With HSE, we obtain for a Te atom occupying a S lattice site (Te_{S}) (next to 2 Sn and 1 Ti) in a sheet of TiSn₃S₂Se₆ (12.5% Te) a height between the outermost atoms of 3.500 Å, a mean distance from the doped site to its 3 nearest neighbours of 2.847 Å and a change in area per atom of 0.788 %.
With r²SCAN, we obtain for Cr8MnNi3 [C2/m] a largest atomic moment of 3.55 μB, a magnetisation of 0.39 T and a size of the spin polarisation at Fermi level of 15 %.
Calculations on tetragonal LaZnGa₆ [P4/mmm] with r²SCAN yield a root mean square Fermi speed of 1.01 ×10⁶ m/s, a coupling weighted logarithmic mean phonon energy of 10 meV, a coupling weighted root mean square phonon energy of 14 meV, a lambda times mean square phonon energy of 90 meV², a phonon energy below which half of lambda lies of 9.4 meV and a highest phonon energy of 31 meV.
Calculations on orthorhombic Ti₃MoSi₄ [Pmmm] with r²SCAN yield a volume of 14.4 Å³ per atom.
Calculations on hexagonal HfNiAs [P6̄m2] with r²SCAN yield a states at Fermi level with spin-orbit coupling of 0.59 per eV per atom.
Calculations on a Ba self-interstitial (Baᵢ) in monoclinic Ba₂Y₂O₅ [C2/m] with r2SCAN with HSE06 band edges (remark: further charges may be stable) yield a unpaired electrons (charge +2) of 0.00 and a unpaired electrons (charge +1) of 1.
With r2SCAN and r2SCAN+rVV10, we obtain for orthorhombic CsSmSiS₄ [P2₁2₁2₁] a static permittivity of 8.9.
Calculations on Y2RuNi [P4/mmm] with SevenNet-0 (machine-learned potential) yield a volume of 19.8 Å³ per atom.
Calculations on a neutral Cu vacancy in Cu2SiTeS2 [Imm2] (Cu-rich) with r²SCAN yield a defect formation energy of 0.15 eV.
With r²SCAN, we obtain for rammelsbergite (NiAs₂) [Pnnm] a phonon energy below which half of the resistivity at 77 K lies of 15 meV.
With r2SCAN+U, we obtain for Ni2Fe3P6TeO24 [R3] a site moments (Te) of 0.12 μB.
Calculations on Im-3m Na(100) on P4132 Mo3Al2C(100), fit 2 with r2SCAN+rVV10 yield a work of separation of 1.40 J/m², a shortest distance across of 2.46 Å and a contact potential of -1.60 eV.